DFT results

Within DFT-HSE06, C_{Si}–F_{O} in alpha-quartz silicon(IV) oxide (remark: shallow levels aren't counted) is found to have a highest thermodynamically stable charge state of 1 e and a lowest stable charge state of -1 e. Within DFT-HSE06, V_{Si} in 3C-carborundum (remark: v_Si(+1) can rearrange into a lower defect; v_Si can rearrange into a lower defect; shallow levels aren't counted) is found to have a highest thermodynamically stable charge state of 1 e. V_{O}–H_{i} in rutile (titanium(IV) oxide) was studied in DFT-HSE06 (remark: sensitive to the host's soft mode; v_O–H_i(+3) may not be converged; shallow levels aren't counted), where its highest thermodynamically stable charge state equals 3 e. Within DFT-HSE06, Ca on Ga's site next to Si on Ga's site in wurtzite GaN [P63mc] (remark: shallow levels aren't counted) is found to have a highest thermodynamically stable charge state of 1 e and a lowest stable charge state of 0 e.